{"compound": "InB3O6", "space_group": "Ibam", "system": "temperature: 300", "method": "Boltzmann equation in r²SCAN", "mean lattice thermal conductivity at 300 K by the Boltzmann equation in r2SCAN [W/(m K)]": 4.25, "lattice thermal conductivity in r2SCAN at 300 K in the worst direction [W/(m K)]": 3.06, "ratio of the best direction's lattice thermal conductivity to the worst's at 300 K by the Boltzmann equation in r2SCAN": 2.07, "mean width of the phonons, as a share of their frequency, at 300 K by the Boltzmann equation in r2SCAN [%]": 3.46, "share of the lattice thermal conductivity that is tunnelling between modes at 300 K by the Boltzmann equation in r2SCAN [%]": 14.57}
{"compound": "IrNbZn", "space_group": "Cmcm", "method": "DFT (r2SCAN)", "colour CIELAB (L*)": 76, "colour CIELAB (a*)": 2, "colour CIELAB (b*)": -1, "colour CIELAB (C*)": 2}